According to BEEF-vdW, AgAl3 in Cmcm has a unit cell volume (Z = 4) of 271.4 Å³.

At the r2SCAN level, K2B2S3O13 in P1 shows a unit cell volume of 291.4 Å³ and a number of atoms in the cell of 20.

At the r2SCAN+rVV10 level, Rb4PuO4 in C2/m shows a unit cell volume (Z = 2) of 498.4 Å³ and a volume per atom of 27.69 Å³.

According to r2SCAN+U, Li7Mn2O6F3 in R-3 has a unit cell volume (hexagonal axes, Z = 3) of 439.6 Å³.

At the PBEsol level, AlNbRu2Co2 in Imm2 shows a unit cell volume (Z = 2) of 160.4 Å³.

At the PBEsol level, CaTa2O6 in C2/m shows a unit cell volume of 246.9 Å³, a number of atoms in the cell of 18 and a volume per atom of 13.72 Å³.

According to r2SCAN+rVV10, ThSb3N in P21/m has a unit cell volume of 535.6 Å³ and a number of formula units Z of 4.

According to PBEsol, Ni2AgSn in Fm-3m has a unit cell volume (Z = 4) of 225.7 Å³ and a volume per atom of 14.10 Å³.

According to PBE, FeNi2Zn in Pmmm has a unit cell volume of 47.11 Å³ and a number of atoms in the cell of 4.

At the r2SCAN+rVV10 level, Sr3Ge2O7 in I4/mmm shows a unit cell volume of 288.7 Å³ and a number of atoms in the cell of 24.

According to rMS-RPBEl, Ga2AsSb in P4/nmm has a unit cell volume of 170.3 Å³ and a number of formula units Z of 2.

According to PBEsol, Pd5Ag in Cmmm has a unit cell volume of 178.3 Å³, a number of formula units Z of 2 and a volume per atom of 14.86 Å³.

According to WC, SrAsH in R3m has a unit cell volume (hexagonal axes) of 192.9 Å³, a number of atoms in the cell of 9 and a volume per atom of 21.43 Å³.

At the r2SCAN level, D03 Ta3W shows a unit cell volume (16 atoms) of 277.9 Å³.

At the MACE-MPA-0 (machine-learned potential) level, defect chalcopyrite CdGa2Se4 in I-4 shows a unit cell volume (Z = 2) of 381.9 Å³.

According to r2SCAN, YZnSn in P63/mmc has a unit cell volume of 277.6 Å³ and a number of formula units Z of 4.

According to PBEsol, Ca4GaSb in R-3m has a unit cell volume (hexagonal axes, Z = 3) of 589.0 Å³ and a volume per atom of 32.72 Å³.

At the BEEF-vdW level, Au2SnSb in R-3m shows a unit cell volume (hexagonal axes) of 297.0 Å³ and a number of formula units Z of 3.

According to PBEsol, Mg4Cu4As3P in I4mm has a unit cell volume of 381.2 Å³, a number of formula units Z of 2 and a volume per atom of 15.88 Å³.

At the r2SCAN level, Hf3BeN in Cmcm shows a unit cell volume of 307.6 Å³ and a number of atoms in the cell of 20.

According to HSE06, Au3Cu2 in Fmmm has a unit cell volume (20 atoms) of 307.4 Å³.

According to r2SCAN+U, Mg14FeCrO16 in Pmmm has a unit cell volume (32 atoms) of 302.7 Å³.

According to r2SCAN+rVV10, Sn2SeTe in Pmn21 has a unit cell volume of 240.3 Å³, a number of formula units Z of 2 and a volume per atom of 30.03 Å³.

At the r2SCAN+rVV10 level, C24H28Ni2 in P-1 shows a unit cell volume of 462.2 Å³ and a number of atoms in the cell of 54.

At the r2SCAN+rVV10 level, Nb4WSe10 in R3m shows a unit cell volume (hexagonal axes) of 993.1 Å³, a number of atoms in the cell of 45 and a volume per atom of 22.07 Å³.

According to PBEsol, IrNiSi in P4/nmm has a unit cell volume (6 atoms) of 73.34 Å³.

According to HSE06, TaIr2In in I4/mmm has a unit cell volume of 128.6 Å³, a number of atoms in the cell of 8 and a volume per atom of 16.08 Å³.

According to r2SCAN, Ca2Y2OsIr7 in R3m has a unit cell volume (hexagonal axes) of 641.5 Å³ and a number of atoms in the cell of 36.

At the HSEsol level, Bi12NiTa3O28 in P1 shows a unit cell volume (44 atoms) of 621.7 Å³.

At the r2SCAN level, SrMg2Pd2 in I4/mmm shows a unit cell volume of 221.1 Å³ and a number of formula units Z of 2.

According to r2SCAN+rVV10, C6H8N4S in P21/c has a unit cell volume of 747.1 Å³ and a number of formula units Z of 4.

According to r2SCAN, PbMgO3 in R-3 has a unit cell volume (hexagonal axes, 30 atoms) of 365.7 Å³.